Q: What does PET-MAD-S 1.6 (machine-learned potential) give for Ga2ZnIr3 (110) in P4/mmm, no. 123 (4.3 Å thick layer)?
A: The surface energy is 1.90 J/m2.

Q: What does r2SCAN give for Pt4Co (001) in I4/mmm, no. 139 (outermost layer Pt, subsurface Pt and Co)?
A: The surface energy is 2.01 J/m2.

Q: What does r2SCAN+rVV10 give for ZnOHCl (11-20) in P63mc, no. 186?
A: The surface energy is 0.44 J/m2.

Task: estimate the r2SCAN result for CuLaO3 (111) in Im-3, no. 204 (remark: may be polar).
Answer: surface energy 1.45 J/m2

Task: estimate the r2SCAN+rVV10 result for the (001) surface of SnS in Cmcm (ending in half a plane of SnS over SnS).
Answer: surface energy 0.28 J/m2

Q: What does r2SCAN+U give for AlFeZnO4 (110) in Imma, no. 74 (outermost layer half a layer of Zn, subsurface FeAlO4)?
A: The surface energy is 1.35 J/m2.

Q: What does r2SCAN give for Ir2Sc2Ca3Sr3O12 (11-20) in R32, no. 155?
A: The surface energy is 1.00 J/m2.

Q: What does LDA give for HgRbBr3 (001) in C2/m, no. 12 (20.4 Å thick layer) (remark: doubtful: it includes the strain energy of another functional's geometry)?
A: The surface energy is 0.10 J/m2.

Q: What does r2SCAN give for Lu2CaO4 (001) in Pnma, no. 62 (outermost layer O, subsurface O and Ca)?
A: The surface energy is 1.07 J/m2.

Q: What does r2SCAN give for ordered W0.5Mo0.5O2 (1-10) in P-1, no. 2?
A: The surface energy is 1.47 J/m2.

Task: estimate the r2SCAN result for the (001) surface of BeAlSiO3N in P21/m.
Answer: surface energy 0.79 J/m2

Q: What does r2SCAN give for the (01-12) surface of Mo3NiGe3Si in R3 (no spin)?
A: The surface energy is 1.74 J/m2.

Q: What does r2SCAN give for cubic lead titanate (211)?
A: The surface energy is 0.85 J/m2.

Task: estimate the r2SCAN result for OsW3Zr2 (11-26) in R-3m, no. 166.
Answer: surface energy 3.16 J/m2

Task: estimate the r2SCAN result for the (102) surface of MgAl2GeN4 in I-42m.
Answer: surface energy 2.26 J/m2

Q: What does LDA give for PtY3Mg3Si2 (10-10) in P-62m, no. 189 (6.2 Å thick layer) (remark: doubtful: it includes the strain energy of another functional's geometry)?
A: The surface energy is 1.56 J/m2.